Calculated properties

With r2SCAN meta-GGA, we obtain for Na4SnO3 (Cc) (remark: signs depend on the cell's orientation) an electronic term of the EO tensor element r51 of 2.70 pm/V, an electronic term of the EO tensor element r13 of 2.77 pm/V, an electronic term of the EO tensor element r31 of -1.41 pm/V, an electronic term of the EO tensor element r53 of -1.38 pm/V, an electronic term of the EO tensor element r11 of -1.32 pm/V and an electronic term of the EO tensor element r23 of -0.51 pm/V.